Calculated properties

orthorhombic Ru$_{5}$W (Amm2); r2SCAN; permittivity at 633 nm (ε1): 3.4; permittivity at 633 nm (ε2): 45
tetragonal InCuSiS$_{4}$ (I$\bar{4}$), thulium substituting for indium, in the growth that favours it most; r2SCAN with HSE06 band edges; formation energy with Fermi level in mid gap: 0.95 eV
monoclinic Sc$_{6}$GeTe$_{3}$Se$_{2}$ (C2/m); r2SCAN; volume: 23 Å³ per atom
Sn$_{3}$Yb, (111) slab, about 11 Å thick, with Ge for the outermost Sn; MVS; work function: 3.8 eV
monoclinic ordered NaSr$_{0.5}$Ca$_{0.5}$MgSiN$_{3}$ (C2); PBEsol (remark: doubtful); hole mass (harmonic mean over directions): 1.533 m_e
cubic VAg$_{3}$Se$_{4}$ (P$\bar{4}$3m); r2SCAN and r2SCAN+rVV10; static dielectric constant: 7
Pd2GeO6 (C2/m), electrons; HSE06 with spin–orbit coupling; highest power factor over relaxation time (with a coefficient of at least 100 microvolt per K, 300 K): 4.5 ×10¹⁰ W/(m K² s)
cubic Pd$_{3}$HoS$_{4}$ (Pm$\bar{3}$n); r2SCAN; formation energy: -1.0 eV per atom